We ran r2SCAN on the (102) surface of BaMnPF (P4/nmm) (ending in MnF over Ba) and found that its mean tensile surface stress (τ_11 + τ_22)/2 is 0.7 N/m.
When the Ti3Rh2Pt (110) surface (Cmmm) (terminated by a half layer of Pt over Ti) is calculated with r2SCAN, the mean tensile surface stress (τ_11 + τ_22)/2 is 3.4 N/m.
We ran r2SCAN on the Ti3GeC (010) surface (Cmcm) (terminated by a half layer of Ge over 2 Ti) and found that its mean tensile surface stress (τ_11 + τ_22)/2 is 1.0 N/m.
We ran r2SCAN on the C40 HfSn2 (11-21) surface (terminated by HfSn2 over HfSn2 and HfSn2) and found that its mean tensile surface stress (τ_11 + τ_22)/2 is 1.1 N/m.
When the LaMg4Pd (101) surface (Pmma) (terminated by a half layer of Mg over La) is calculated with r2SCAN, the mean tensile surface stress (τ_11 + τ_22)/2 is 0.6 N/m.